Simulation summary

Compound & Space group & Theory & Result \\
\hline
LiGaSe$_2$O$_6$ & I$\bar{4}$2d & r2SCAN & rms displacement along one axis at 298 K (Li) 0.156 Å; rms displacement along one axis at 298 K (Ga) 0.081 Å; rms displacement along one axis at 298 K (Se) 0.087 Å; rms displacement along one axis at 298 K (O) 0.105 Å \\
sodalite-type Ga$_3$Na$_4$Ge$_3$O$_{12}$Cl & - & r2SCAN & rms displacement along one axis at 298 K (Na) 0.129 Å; rms displacement along one axis at 298 K (Ga) 0.092 Å; rms displacement along one axis at 298 K (Ge) 0.088 Å; rms displacement along one axis at 298 K (O) 0.115 Å; rms displacement along one axis at 298 K (Cl) 0.146 Å \\
strontium silver bismuth oxide Sr$_3$AgBiO$_6$ & R$\bar{3}$c & r2SCAN & rms displacement along one axis at 298 K (Ag) 0.149 Å; rms displacement along one axis at 298 K (Sr) 0.088 Å; rms displacement along one axis at 298 K (Bi) 0.065 Å; rms displacement along one axis at 298 K (O) 0.102 Å \\
AlCr$_4$B$_6$ MAB phase & - & r2SCAN & rms displacement along one axis at 298 K (Cr) 0.050 Å; rms displacement along one axis at 298 K (Al) 0.063 Å; rms displacement along one axis at 298 K (B) 0.059 Å \\
silver zinc gallium sulfide AgZn$_2$GaS$_4$ & I$\bar{4}$2m & r2SCAN & rms displacement along one axis at 298 K (Ag) 0.143 Å; rms displacement along one axis at 298 K (Zn) 0.110 Å; rms displacement along one axis at 298 K (Ga) 0.094 Å; rms displacement along one axis at 298 K (S) 0.097 Å \\
BaMg3GeN4 & Cm & r2SCAN & rms displacement along one axis at 298 K (Ba) 0.082 Å; rms displacement along one axis at 298 K (Mg) 0.075 Å; rms displacement along one axis at 298 K (Ge) 0.061 Å; rms displacement along one axis at 298 K (N) 0.075 Å \\
Sr2ErRuO6 & P21/c & r2SCAN & rms displacement along one axis at 298 K (Sr) 0.087 Å; rms displacement along one axis at 298 K (Er) 0.060 Å; rms displacement along one axis at 298 K (Ru) 0.053 Å; rms displacement along one axis at 298 K (O) 0.089 Å \\
RbSb2 & C2/m & r2SCAN+rVV10 & rms displacement along one axis at 298 K (Rb) 0.180 Å; rms displacement along one axis at 298 K (Sb) 0.151 Å \\
titanium vanadium oxide Ti$_2$V$_4$O$_9$ & P$\bar{3}$c1 & r2SCAN+U & rms displacement along one axis at 298 K (Ti) 0.061 Å; rms displacement along one axis at 298 K (V) 0.058 Å; rms displacement along one axis at 298 K (O) 0.069 Å \\
Zr$_3$Ba$_8$Sb$_4$O$_{24}$ & I4/mmm & r2SCAN & rms displacement along one axis at 298 K (Ba) 0.079 Å; rms displacement along one axis at 298 K (Zr) 0.055 Å; rms displacement along one axis at 298 K (Sb) 0.052 Å; rms displacement along one axis at 298 K (O) 0.087 Å \\
K3GdV2O8 & P21/m & r2SCAN & rms displacement along one axis at 298 K (K) 0.136 Å; rms displacement along one axis at 298 K (Gd) 0.089 Å; rms displacement along one axis at 298 K (V) 0.084 Å; rms displacement along one axis at 298 K (O) 0.133 Å \\
manganese gallium aluminum oxide MnGaAlO$_4$ & Cmcm & r2SCAN+U & rms displacement along one axis at 298 K (Mn) 0.077 Å; rms displacement along one axis at 298 K (Ga) 0.074 Å; rms displacement along one axis at 298 K (Al) 0.071 Å; rms displacement along one axis at 298 K (O) 0.080 Å \\